HSE06 predicts that Co2W2NbTa3 in Pmm2 (remark: doubtful: a missing or small moment may come from starting with too little spin, or none) has a unit cell volume of 123.8 Å³, a number of atoms in the cell of 8 and a volume per atom of 15.48 Å³.
revPBE predicts that Tc2KRbO8 in I-4 has a unit cell volume of 508.1 Å³ and a number of atoms in the cell of 24.
WC gives beta-CuCNS in P63mc a cell volume V (Z = 2) of 134.1 Å³.
r²SCAN+rVV10 gives ReKP2 in P63/mmc a cell volume (Z = 2) of 151.7 Å³.
PBE predicts that silicon diphosphate in P63/m has a volume of the conventional unit cell of 240.6 Å³ and a number of formula units Z of 2.
r2SCAN predicts that PtAg5 in Pmmm has a volume of the unit cell of 101.0 Å³ and a number of formula units Z of 1.
r2SCAN predicts that BaYb2NiO5 in Immm (remark: doubtful: the pseudopotential, basis or grid may have caused an error) has a conventional cell volume (Z = 2) of 235.2 Å³.
PBE0 predicts that dilithium carbonate in P61 has a unit cell volume (36 atoms) of 337.7 Å³.
PET-OMat-S (machine-learned potential) predicts that wurtzite CdTe in P63mc has a cell volume of 145.5 Å³ and a number of atoms in the cell of 4.
PBEsol gives AlTi2As3 in P-6m2 a conventional cell volume (Z = 1) of 104.3 Å³.
r2SCAN gives TiAg3NaS4 in P-43m (remark: doubtful: two programs disagree under PBEsol) a cell volume (Z = 1) of 217.7 Å³ and a volume per atom of 24.18 Å³.
PBEsol gives Ca4SrBaP4 in C2/m a conventional cell volume of 575.8 Å³ and a number of atoms in the cell of 20.
r2SCAN gives V7BiBa12O32 in Cm a unit cell volume of 1686 Å³ and a number of atoms in the cell of 104.
SevenNet-0 (machine-learned potential) gives ZrTiPb2O6 in P4/mmm a conventional cell volume of 137.0 Å³ and a number of formula units Z of 1.
r2SCAN predicts that Ga2Fe3Mn3 in P-6m2 has a unit cell volume (Z = 1) of 106.6 Å³.
r²SCAN+U predicts that CoNiO2 in R-3m has a unit cell volume (hexagonal axes) of 112.8 Å³, a number of formula units Z of 3 and a volume per atom of 9.400 Å³.